Simulation summary

r²SCAN with HSE06 band edges run on ErBi2O4Cl in P4/mmm, O on Cl's site finished: zero-phonon transition energy for electron capture by the q = 0 defect = 1.49 eV, reorganisation energy λ for electron capture by a centre of charge 0 = 1.05 eV
r²SCAN with HSE06 band edges run on CCaN2 in R-3m, Si-on-N substitution (remark: further charges may be stable) finished: zero-phonon transition energy for electron capture by the q = 0 defect = 1.88 eV, reorganisation energy λ for electron capture by a centre of charge 0 = 0.64 eV, mean phonon energy of the q → q − 1 electron-capture transition with q = 0 = 88 meV, lower limit of the Huang-Rhys parameter for electron capture at q = 0 = 7.3, classical barrier for nonradiative electron capture in the 0 charge state = 0.60 eV, luminescence band maximum for radiative capture of an electron by the defect with charge 0 = 1.24 eV
r²SCAN with HSE06 band edges run on BaO17Si5Y4 in P21/m, Zr-on-Y substitution, 4f position, fractional coordinates 0.35, 0.66, 0.02 finished: E_ZPL (hole capture, initial charge 0) = 5.29 eV, lattice relaxation energy for hole capture by the 0 charge state = 1.28 eV, average phonon energy ⟨ħω⟩ for hole trapping at a defect of charge 0 = 75 meV, lower limit on the Huang–Rhys factor for hole capture by a center of charge 0 = 17.1, classical hole capture barrier (q = 0) = 3.16 eV, vertical emission energy for radiative hole capture by the 0 state = 4.02 eV
r²SCAN+rVV10 with HSE06 band edges run on C2CuN3 in Cmcm, Mg-on-Cu substitution finished: E_ZPL (hole capture, initial charge 0) = 3.17 eV, lattice relaxation energy for hole capture by the 0 charge state = 0.78 eV, vertical emission energy for radiative hole capture by the 0 state = 2.39 eV, full width at half maximum of the emission band at 300 K for hole capture at charge 0 = 0.52 eV
r²SCAN with HSE06 band edges run on Ba2N2Zn in I4/mmm, Zn on the N site (remark: further charges may be stable) finished: zero-phonon transition energy for electron capture by the q = +3 defect = 0.66 eV, reorganisation energy λ for electron capture by a centre of charge +3 = 0.40 eV, mean phonon energy of the q → q − 1 electron-capture transition with q = +3 = 38 meV, classical barrier for nonradiative electron capture in the +3 charge state = 0.04 eV
HSE06 run on α-quartz O2Si in P3221, Pt interstitial finished: zero-phonon transition energy for electron capture by the q = +1 defect = 4.21 eV, reorganisation energy λ for electron capture by a centre of charge +1 = 1.46 eV, luminescence band maximum for radiative capture of an electron by the defect with charge +1 = 2.75 eV, photoluminescence linewidth at 300 K for recombination of a conduction-band electron with the defect in charge state +1 = 0.81 eV